{"compound": "Fm-3m SrS(100) on P42/mnm GeO2(100), fit 3", "method": "r²SCAN+rVV10", "work per unit area to separate the interface into two free surfaces [J m⁻²]": 0.357, "smallest cross-interface atomic separation [angstrom]": 3.03, "interface dipole barrier [eV]": -0.877}